tetragonal Ge3Mo5 [#140] | PET-OMat-S (machine-learned potential) | unit cell volume: 488.4 Å³ | number of formula units Z: 4 | volume per atom: 15.26 Å³
tetragonal CuMgRuZr [#99] | DFT (LDA) | unit cell volume (Z = 1): 62.62 Å³
orthorhombic B4HfNb [#71] | DFT (r2SCAN) | unit cell volume: 114.5 Å³ | number of atoms in the cell: 12
rhombohedral rubidium metaborate (RbBO2) [#167] | DFT (LDA) | unit cell volume (hexagonal axes): 1070 Å³ | number of formula units Z: 18